HSE06 with spin-orbit coupling where it matters, at 300 K gives SnP2S6 (space group R3) a density of states effective mass of holes calculated with the HSE06 hybrid functional of 4.27 m_0.